{"formula": "K2TlTaSe4", "sg": "I-42m", "xc": "PBEsol", "volume of the conventional unit cell [Å³]": 492.0, "number of formula units Z": 2, "volume per atom [Å³]": 30.75}